First-principles data

magnesium ruthenium oxide (MgRuO4) (P2/c), (001) surface, 5.0 Å film by r2SCAN → surface energy σ 1.01 J/m^2
tetragonal H4NBr, 2D form, 2 layers by LDA → CBM effective mass 0.41 mₑ
orthorhombic neodymium cobaltite (Pnma) by r2SCAN+U → hole–LO-phonon Fröhlich coupling αh 2.58, E_bind of the hole polaron 168 meV, hole effective mass including the polaron correction 6.3 mₑ, averaged LO-phonon energy ELO 63 meV
cerium aluminum silicide (Ce3Al4Si6) (P-3m1), (10-13) surface by r2SCAN (remark: on (10−13), next to Ce and Si) → Ea(H2* dissociation, r2SCAN) 0.76 eV, kinetic barrier to dissociative adsorption of H2 gas with the r2SCAN meta-GGA 0.61 eV, r2SCAN final-state (FS) energy of H2 split into neighbouring adsorbates 0.23 eV, r2SCAN transition-state energy for H2 dissociation 0.61 eV
CuAsS2 (Pnma), electrons by HSE06 with spin–orbit coupling → Seebeck coefficient S at T = 300 K and doping concentration 1e+18 cm⁻³ -592 uV/K, Seebeck coefficient S at T = 300 K and doping concentration 1e+19 cm⁻³ -395 uV/K, Seebeck coefficient S at T = 300 K and doping concentration 1e+20 cm⁻³ -204 uV/K, Seebeck coefficient S at T = 300 K and doping concentration 1e+21 cm⁻³ -32 uV/K
Ca3ScRhO6 (R-3c) by r2SCAN → convex hull distance ΔE_hull 0.0 meV/atom, atomisation energy per atom 5.85 eV per atom, calculated density 4.54 g/cc
copper molybdenum oxide (Cu4Mo5O17) (P-1) by r2SCAN+U+rVV10 → calculated E_gap 1.20 eV
Ca2Cu4GeSb3 (P-4m2), antimony-121 Mössbauer spectra by r2SCAN → average isomer shift relative to InSb 1.38 mm/s
manganese palladium antimonide (MnPd6Sb2) (C2/m) by r2SCAN → principal EFG component Vzz at the Mn site 3.74 ×10²¹ V/m², asymmetry parameter of the electric field gradient at Mn 0.53, modulus of the manganese nuclear quadrupole coupling e²Qq/h 29.8 MHz, highest Mn NQR frequency 8.53 MHz, principal EFG component Vzz at the Sb site -3.92 ×10²¹ V/m², asymmetry parameter of the electric field gradient at Sb 0.56
Y-Zr-Pd compound Y2ZrPd9 (P4/mmm) by r2SCAN → colour parameter L* 81, a* -1, b* value -1, chroma (C*ab) 2
Pb3SeTe2 (P-3m1) by SCAN → volume per atom 32.5 A^3/atom
Ag-Cu compound Ag2Cu7 (P-31m), (11-20) surface, 9.1 Å film by PBEsol → density of states within about 0.2 eV of the Fermi energy 0.323 states/eV per atom
calcium silver ruthenium fluoride (CaAgRuF6) (P42nm) by r2SCAN → mean Ag Bader volume 19.6 Å³, mean Ca Bader volume 12.3 Å³, mean Ru Bader volume 12.6 Å³, mean F Bader volume 15.2 Å³
Hf-Pd-In compound HfPd6In5 (Cmmm) by r2SCAN → nearest-neighbour bond length d(Hf–Pd) 2.79 Å, nearest-neighbour bond length d(Pd–In) 2.80 Å
Ba-Rh-Bi compound BaRh2Bi2 (Fddd) by r2SCAN+rVV10 → principal EFG component Vzz at the Ba site -9.51 ×10²¹ V/m², asymmetry parameter of the electric field gradient at Ba 0.09, modulus of the barium nuclear quadrupole coupling e²Qq/h 54.3 MHz, highest Ba NQR frequency 27.2 MHz, principal EFG component Vzz at the Rh site 3.26 ×10²¹ V/m², asymmetry parameter of the electric field gradient at Rh 0.63
Ti-Pd compound Ti2Pd3 (Cmcm), at 300 K by r2SCAN → phonon frequency below which 50% of the heat is carried 58 cm⁻¹, phonon frequency below which 90% of the heat is carried 208 cm⁻¹
cesium cadmium chloride (CsCd2Cl5) (Cmcm) by r2SCAN+rVV10 shifted to the HSE06 gap → long-wavelength index of refraction 1.80, electronic part of the relative permittivity (εel) 3.25, n(589 nm) 1.84, birefringence in the long-wavelength limit 0.030, birefringence value (Δn) at λ = 589 nm 0.033, Abbe number Vd 35
Sm-Dy-Ga compound Sm2Dy3Ga4 (P21/c) by r2SCAN with the coupling to phonons → electronic heat capacity coefficient calculated with r2SCAN, after any correction for spin-orbit interaction 21.47 mJ/(mol K²)
K3TmSb2O6 (P-3m1) by r2SCAN shifted to the HSE06 gap (remark: 4f levels left out) → threshold energy for direct absorption of 1 per micrometer 4.27 eV, calculated optical absorption onset relative to Eg 0.50 eV, threshold energy for direct absorption of 10 per micrometer 4.40 eV, absorption coefficient at 589 nm from direct transitions 0.00 per μm, η_max of an ideal 0.5 μm thick solar cell (direct transitions only) 0.0 %
SbSeI (antimony selenoiodide) (Pnma), electron carriers by HSE06 with spin–orbit coupling → largest ratio of power factor to scattering time at 300 K 11 ×10¹⁰ W/(m K² s), largest ratio of power factor to scattering time at 600 K 21 ×10¹⁰ W/(m K² s), largest ratio of power factor to scattering time at 900 K 28 ×10¹⁰ W/(m K² s)
Rb2ZnSiTe4 (I-42m) by PET-OMAD-S (machine-learned potential) → ΔHf -0.58 eV per atom
Mg-Ni-Ga compound MgNiGa4 (Cmcm) by r2SCAN → nearest-neighbour bond length d(Ni–Ga) 2.38 Å, shortest Ga–Ga distance 2.64 Å, nearest-neighbour bond length d(Mg–Ni) 2.74 Å
non-crystalline 57.8HfO2-35.3SiO2-7Al2O3 (mol%) by r2SCAN+rVV10 (remark: a learned potential made the glass; this method failed its lab check; its conductivities tend to be low) → Allen-Feldman thermal conductivity at 100 K 0.325 W/(m K), Allen-Feldman thermal conductivity at 150 K 0.440 W/(m K), Allen-Feldman thermal conductivity at 200 K 0.524 W/(m K), Allen-Feldman thermal conductivity at 250 K 0.586 W/(m K), Allen-Feldman thermal conductivity at 400 K 0.696 W/(m K), Allen-Feldman thermal conductivity at 500 K 0.733 W/(m K)
Ti-Ru compound TiRu7 (Fm-3m) by r2SCAN (remark: without LO-TO splitting) → ω_max(Γ) 221 cm⁻¹
CaCuAs2O7 (P21/c) by r2SCAN → elastic modulus c11 143 GPa, elastic modulus c12 61.0 GPa, elastic modulus c13 50.2 GPa, elastic modulus c22 163 GPa, elastic modulus c23 56.4 GPa, elastic modulus c33 111 GPa
ferropseudobrookite (iron dititanate) by r2SCAN+U → mean atoms-in-molecules (AIM) charge on Fe 1.52 e, mean atoms-in-molecules (AIM) charge on Ti 2.38 e, mean atoms-in-molecules (AIM) charge on O -1.26 e
Ba3Bi2(PO4)4 (C2/c) by r2SCAN → ∂Eg/∂p 54.7 meV/GPa, calculated V(dE_g/dV) -3.02 eV, calculated logarithmic volume derivative of the minimum direct bandgap -2.85 eV, K 55.2 GPa
Mn3Rh3Se8 (R-3m) by r2SCAN → plasma energy ħω_p 1.28 eV, root mean square (RMS) electron velocity on the Fermi surface 2.32 ×10⁵ m/s, interconnect figure of merit ρλ 79.7 ×10⁻¹⁶ Ω m², lowest free-carrier plasma energy 1.19 eV, largest intraband plasma frequency 1.44 eV, product of resistivity and electron mean free path along the most favourable axis 67.9 ×10⁻¹⁶ Ω m²
non-crystalline Si0.69Al0.31O0.922N0.615 by r2SCAN+rVV10 (remark: a learned potential made the glass; this method failed its lab check; its conductivities tend to be low) → Allen-Feldman thermal conductivity at 600 K 1.53 W/(m K)
Al2GeO4 (Ama2), electrons by r2SCAN with spin–orbit coupling → maximum S²σ/τ at 300 K for abs(S) ≥ 100 μV/K 13 ×10¹⁰ W/(m K² s)
niobium boride (Nb3B4) (Immm) by r2SCAN → average linear coefficient of thermal expansion (CTE) at 1000 K 7.3 10⁻⁶/K, average linear coefficient of thermal expansion (CTE) at 1300 K 7.5 10⁻⁶/K
Pd3P2S8 (palladium thiophosphate) (P-3m1), on the r2SCAN+rVV10 structure by G0W0 from r2SCAN → calculated E_gap 2.64 eV; vs lab value: optical gap 2.2 eV (approximate value)